First-principles data

Zn$_2$Pt$_3$V (space group P4/mmm); r²SCAN; conventional cell volume: 84.79 Å³; number of formula units Z: 1
CdTaHf (space group P4/nmm); LDA; unit cell volume (6 atoms): 113.7 Å³
ordered Mg$_{0.5}$Hg$_{0.5}$Te$_5$ (space group C2/m); SevenNet-l3i5 (machine-learned potential); cell volume (24 atoms): 837.1 Å³
Zn$_2$AgY$_3$ (space group P4/mmm); r²SCAN+SOC; volume of the conventional unit cell (6 atoms): 137.9 Å³; volume per atom: 22.99 Å³
Cd$_3$MgTe$_4$ (space group Pmm2); HISS; volume of the conventional unit cell: 275.6 Å³; number of formula units Z: 1
Ta$_4$Rb$_3$CsO$_{12}$ (space group R3m); r²SCAN; unit cell volume (hexagonal axes): 815.4 Å³; number of formula units Z: 3
MnCa$_3$N$_3$ (space group C2/m); r²SCAN; volume of the unit cell (Z = 4): 515.5 Å³
indium metaphosphate (space group Cc); r²SCAN; unit-cell volume: 692.1 Å³; number of formula units Z: 4; volume per atom: 13.31 Å³
Al$_4$InNAs$_4$ (space group R3m); PET-OMat-S (machine-learned potential); unit cell volume (hexagonal axes, Z = 3): 654.6 Å³
FePS (space group P2$_1$3); GGA-PBE; unit cell volume: 165.6 Å³; number of formula units Z: 4; volume per atom: 13.80 Å³
CuAu-ordered silver indium selenide; r²SCAN; cell volume V (4 atoms): 112.0 Å³; volume per atom: 28.00 Å³
CdZnBa$_3$Sb$_4$ (space group Cm); r²SCAN; unit-cell volume: 623.7 Å³; number of formula units Z: 2